Computed values

1. orthorhombic Tm3Ga2Ge3 in Cmcm, orthorhombic: a learned potential, quasi-harmonic to first order, at constant pressure, on a structure that the potential relaxed and DFT didn't heat capacity at constant pressure at 300 K by a learned potential 196.0 J/(mol K)
2. hexagonal Hf2Zr3Rh3N in P6_3/mcm, hexagonal: a learned potential, quasi-harmonic to first order, at constant pressure, on a structure that the potential relaxed and DFT didn't heat capacity at constant pressure at 300 K by a learned potential 211.5 J/(mol K)
3. Cs2Mg2(SO4)3 in P213: r2SCAN, harmonic, at constant volume constant-volume heat capacity at 298 K (r2SCAN, harmonic approximation) 319 J/(mol K)
4. trigonal Bi2O2S in P-3, trigonal: a learned potential, harmonic, on a structure that the potential relaxed and DFT didn't upper-to-lower edge frequency ratio of the lowest phonon band gap (machine-learning potential, 1 if no gap) 1.18, E_ZP (ML potential) 39.5 meV per atom, vibrational entropy at 298 K by a learned potential 166.5 J/(mol K)
5. Nb3Mo3BeSn2 in P-62m, element: Sn: a learned potential, harmonic, at constant volume, on a structure that the potential relaxed and DFT didn't constant-volume heat capacity C_V at 298 K (MLIP, harmonic approximation) 200.7 J/(mol K)
6. trigonal Pb3Se2Te in P-3m1, trigonal: GGA-PBEsol entropy at 298.15 K 311.40 J/(mol K)
7. delta-HfN: GGA-PBEsol average linear CTE at 300 K 6.061 10⁻⁶/K, heat-capacity-weighted average of the mode Grüneisen parameters at 300 K 1.834, isobaric heat capacity C_p at T = 300 K 40.06 J/(mol K), entropy at 298.15 K 44.14 J/(mol K) [observed: linear thermal expansion coefficient = 6.9 10⁻⁶/K (cubic B1, 273 to 1273 K), heat capacity = 39.4 J/(mol K) (298.15 K), standard entropy = 45.66 J/(mol K) (298 K)]
8. hexagonal Y2ReTc3 in P6_3/mmc, hexagonal: PET-OMAD, harmonic, on a structure that the potential relaxed and DFT didn't upper-to-lower edge frequency ratio of the lowest phonon band gap (machine-learning potential, 1 if no gap) 1, E_ZP (ML potential) 27.3 meV per atom, vibrational entropy at 298 K by a learned potential 214.2 J/(mol K)
9. Zr3Ti2NiSb3 in P63/mcm: a learned potential, quasi-harmonic to first order, at constant pressure, on a structure that the potential relaxed and DFT didn't heat capacity at constant pressure at 300 K by a learned potential 215.1 J/(mol K)
10. cubic ordered K2Te0.25Se0.75 in Pm-3m, cubic: GGA-PBEsol one-third of the trace of the high-frequency dielectric tensor 3.418, average linear CTE at 300 K 27.93 10⁻⁶/K, heat-capacity-weighted average of the mode Grüneisen parameters at 300 K 1.318, isobaric heat capacity C_p at T = 300 K 75.75 J/(mol K), entropy at 298.15 K 136.26 J/(mol K), mean long-wavelength refractive index 1.849
11. rhombohedral AlBN2 in R3m, rhombohedral: PET-OMAD-S (machine-learned potential) entropy at 298.15 K 31.696 J/(mol K)
12. trigonal ordered Ge0.125Si0.875 in P3m1, trigonal: PET-OMAD-S (machine-learned potential) min. optical phonon freq. at Γ (imag. as negative) 65.81 1/cm, average linear CTE at 300 K 2.645 10⁻⁶/K, linear thermal expansion coefficient perpendicular to the c axis at 300 K 6.189 10⁻⁶/K, c-axis coefficient of thermal expansion (CTE) at 300 K -4.444 10⁻⁶/K, heat-capacity-weighted average of the mode Grüneisen parameters at 300 K 0.396, isobaric heat capacity C_p at T = 300 K 20.54 J/(mol K)